DFT results

SnMoN₂ [P-6m2, No. 187] | r2SCAN+rVV10 | unit cell volume (Z = 1): 47.92 Å³ | volume per atom: 11.98 Å³